Calculations on Li2Lu3Ge3 in Cmcm with r²SCAN yield a ħω_p of 1.89 eV, a vF,rms of 3.35 ×10⁵ m/s, a bulk resistivity × electron mean free path of 48.9 ×10⁻¹⁶ Ω m², a smallest intraband plasma frequency of 1.33 eV, a maximum plasma energy ħω_p of 2.22 eV and a product of bulk resistivity and mean free path (ρ0λ) along the optimal axis of 36.0 ×10⁻¹⁶ Ω m².

With r²SCAN, we obtain for Os2MnAl in Fm-3m a ħω_p of 2.94 eV, a vF,rms of 3.45 ×10⁵ m/s and a bulk resistivity × electron mean free path of 21.1 ×10⁻¹⁶ Ω m².

Calculations on La₄AgGeO in Cmcm with r²SCAN yield a ħω_p of 1.79 eV, a vF,rms of 2.41 ×10⁵ m/s, a bulk resistivity × electron mean free path of 38.6 ×10⁻¹⁶ Ω m², a smallest intraband plasma frequency of 1.65 eV, a maximum plasma energy ħω_p of 1.87 eV and a product of bulk resistivity and mean free path (ρ0λ) along the optimal axis of 35.6 ×10⁻¹⁶ Ω m².

With r²SCAN, we obtain for Mo2AlSi3 in P1 a ħω_p of 2.39 eV, a vF,rms of 3.11 ×10⁵ m/s, a bulk resistivity × electron mean free path of 29.6 ×10⁻¹⁶ Ω m², a smallest intraband plasma frequency of 1.94 eV, a maximum plasma energy ħω_p of 3.06 eV and a product of bulk resistivity and mean free path (ρ0λ) along the optimal axis of 18.6 ×10⁻¹⁶ Ω m².